Q: What does DFT-PBEsol give for the dysprosium iridium silicide DyIrSi₃ (I4mm, tetragonal)?
A: The unit cell volume (10 atoms) is 167.7 Å³.

Q: What does DFT-r2SCAN give for the sodium silver germanide Na₂Ag₂Ge (Fdd2, orthorhombic)?
A: The unit cell volume is 922.4 Å³ and the number of formula units Z is 8.

Q: What does DFT-PBEsol give for the beryllium zinc cadmium telluride BeZn₂CdTe₄ (P-42m, tetragonal)?
A: The unit cell volume (Z = 1) is 222.3 Å³.

Q: What does CHGNet 0.3.0 (machine-learned potential) give for the iron nickel boride FeNiB₂ (Amm2, orthorhombic)?
A: The unit cell volume is 64.37 Å³ and the number of formula units Z is 2.

Task: estimate the DFT-r2SCAN result for Rb₂Ca₂Si₃O₉ (Pc, monoclinic).
Answer: unit cell volume (32 atoms) 517.8 Å³ and volume per atom 16.18 Å³

Task: estimate the DFT-PBEsol result for the Ni-Fe-Pt compound Ni₄Fe₃Pt (I4/mmm, tetragonal).
Answer: unit cell volume 182.8 Å³ and number of formula units Z 2

Q: What does PET-OMat-S (machine-learned potential) give for SrCaAlTaO₆ (F-43m, cubic)?
A: The unit cell volume is 475.3 Å³, the number of formula units Z is 4 and the volume per atom is 11.88 Å³.

Task: estimate the SevenNet-0 (machine-learned potential) result for the rubidium lanthanum indium telluride Rb₂LaInTe₄ (P2/m, monoclinic).
Answer: unit cell volume (8 atoms) 317.3 Å³

Q: What does PBE+D3(BJ) give for BiSbCl (Cm)?
A: The unit cell volume (24 atoms) is 733.2 Å³ and the volume per atom is 30.55 Å³.

Q: What does r2SCAN+rVV10 give for Pb(BF₄)(PF₆) (P1, triclinic)?
A: The unit cell volume is 158.7 Å³ and the number of atoms in the cell is 13.

Task: estimate the DFT-r2SCAN result for the Ti-Cu-Bi compound Ti₆CuBi₂ (P-62m, hexagonal).
Answer: unit cell volume (Z = 1) 167.8 Å³

Q: What does MS2 give for Sb2O2Se (I4/mmm)?
A: The unit cell volume (Z = 2) is 164.8 Å³.

Task: estimate the DFT-PBE result for the yttrium nickel boride Y₃Ni₇B₂ (P6₃/mmc, hexagonal).
Answer: unit cell volume (24 atoms) 319.4 Å³ and volume per atom 13.31 Å³

Q: What does PET-MAD-S 1.6 (machine-learned potential) give for Rb2PdAgF6 (I4/mmm)?
A: The unit cell volume is 324.9 Å³ and the number of formula units Z is 2.

Task: estimate the r2SCAN+rVV10 result for Cu₃(SeO₃)₂Cl₂ (C2/m, monoclinic).
Answer: unit cell volume 390.0 Å³ and number of formula units Z 2

Q: What does DFT-r2SCAN give for the calcium copper silicide Ca₂Cu₃Si (R-3m, rhombohedral)?
A: The unit cell volume (hexagonal axes) is 305.2 Å³, the number of atoms in the cell is 18 and the volume per atom is 16.95 Å³.